Simulation summary

r²SCAN+D3(BJ)-ATM predicts that Ag2GaBSSe3 (P1) has a mean electronic dielectric constant ε_∞ of 7.631 and a mean long-wavelength refractive index of 2.763.